r2SCAN gives monoclinic Zn$_4$Ir$_2$Ru$_2$ScMg$_3$ (space group Cm, monoclinic) a cell volume (Z = 2) of 358.7 Å³.

r2SCAN predicts that cubic CuNiMg$_2$ (space group Fm-3m, cubic) has a cell volume of 230.9 Å³, a number of atoms in the cell of 16 and a volume per atom of 14.43 Å³.

r2SCAN gives ZrRh2 (space group C2/m) a cell volume of 192.5 Å³ and a number of atoms in the cell of 12.

PW91 predicts that hexagonal ScBe$_5$ (space group P6/mmm, hexagonal) has a cell volume of 62.55 Å³ and a number of atoms in the cell of 6.

r2SCAN+rVV10 gives LiLaGeS3 (space group Pnma) a cell volume of 503.3 Å³ and a number of atoms in the cell of 24.

PBEsol gives tetragonal Al$_2$Lu$_5$YO$_2$ (space group I4/mmm, tetragonal) a cell volume of 380.8 Å³ and a number of formula units Z of 2.

PBEsol predicts that rhombohedral YLaAsSb (space group R3m, rhombohedral) has a cell volume (hexagonal axes, Z = 3) of 341.3 Å³.

PBEsol predicts that orthorhombic SnPd$_2$La$_2$ (space group Immm, orthorhombic) has a cell volume (Z = 2) of 235.0 Å³.

PET-OMat-S (machine-learned potential) gives monoclinic Al$_2$GaScN$_4$ (space group Pm, monoclinic) a cell volume of 95.04 Å³ and a number of formula units Z of 1.

PBEsol gives trigonal Cd4SSeTe2 (space group P3m1) a cell volume of 239.8 Å³ and a number of formula units Z of 1.

r2SCAN gives tetragonal GaZnAgS$_3$ (space group I-42d, tetragonal) a cell volume (48 atoms) of 999.8 Å³.

r2SCAN predicts that trigonal Ac$_2$S$_2$Te (space group P-3m1, trigonal) has a cell volume of 167.8 Å³ and a number of formula units Z of 1.

LDA predicts that tetragonal CuSnO$_2$ (space group P4/nmm, tetragonal) has a cell volume of 110.6 Å³, a number of formula units Z of 2 and a volume per atom of 13.82 Å³.

r2SCAN+rVV10 predicts that Pb2TeS (space group R-3m) has a cell volume (hexagonal axes) of 359.5 Å³ and a number of formula units Z of 3.

r2SCAN+rVV10 gives CsAuP (space group Cmce) a cell volume (24 atoms) of 721.7 Å³.

SevenNet-l3i5 (machine-learned potential) gives orthorhombic Sn$_3$Ir$_3$Ru$_3$InMg$_2$ (space group Imm2, orthorhombic) a cell volume of 394.2 Å³ and a number of formula units Z of 2.

HSE06 predicts that trigonal Sn$_2$BO$_3$Br (space group P321, trigonal) has a cell volume of 138.1 Å³ and a number of formula units Z of 1.

PBE gives rhombohedral ordered PbS$_{0.5}$Se$_{0.25}$Te$_{0.25}$ (space group R3m, rhombohedral) a cell volume (hexagonal axes) of 714.1 Å³ and a number of atoms in the cell of 24.

r2SCAN gives rhombohedral NbKSe$_3$ (space group R3m, rhombohedral) a cell volume (hexagonal axes, Z = 3) of 415.3 Å³.

LDA predicts that monoclinic Ti$_6$Zr$_3$CN$_2$ (space group C2/m, monoclinic) has a cell volume of 349.3 Å³ and a number of formula units Z of 2.

MACE-MPA-0 (machine-learned potential) gives Ti4CN (space group I-4m2) a cell volume of 157.4 Å³, a number of formula units Z of 2 and a volume per atom of 13.11 Å³.

r2SCAN+D3(BJ) gives tetragonal Li$_2$Na$_2$Cl$_3$Br (space group P4/mmm, tetragonal) a cell volume of 160.7 Å³ and a number of formula units Z of 1.

PBEsol predicts that rhombohedral ordered Sc$_{0.5}$Ga$_{0.5}$N (space group R-3m, rhombohedral) has a cell volume (hexagonal axes, 12 atoms) of 123.6 Å³ and a volume per atom of 10.30 Å³.

vdW-DF predicts that BaSrPBr (space group R3m) has a cell volume (hexagonal axes, Z = 3) of 437.7 Å³.

PBEsol predicts that cubic LaKCs$_2$Cl$_6$ (space group Fm-3m, cubic) has a cell volume of 1470 Å³ and a number of formula units Z of 4.

PBEsol gives tetragonal SnZrO$_4$ (space group I4$_1$md, tetragonal) a cell volume (24 atoms) of 300.6 Å³.

r2SCAN+rVV10 gives Mn5Bi2Se2 (space group P-3m1) a cell volume of 217.9 Å³ and a number of atoms in the cell of 9.

optB86b-vdW gives NZP-type RbTi$_2$P$_3$O$_{12}$ a cell volume (hexagonal axes, Z = 6) of 1434 Å³.

HSE12 predicts that rhombohedral HfTaC$_2$ (space group R3m, rhombohedral) has a cell volume (hexagonal axes, Z = 3) of 143.4 Å³.

PBEsol gives orthorhombic InCuS$_2$ (space group Pnma, orthorhombic) a cell volume (Z = 4) of 306.6 Å³.

r2SCAN+rVV10 predicts that RbLiMnTe2 (space group I-4m2) has a cell volume (10 atoms) of 300.8 Å³ and a volume per atom of 30.08 Å³.

r2SCAN predicts that tetragonal Re$_4$YSi$_2$ (space group P4$_2$/mnm, tetragonal) has a cell volume (Z = 2) of 223.4 Å³ and a volume per atom of 15.96 Å³.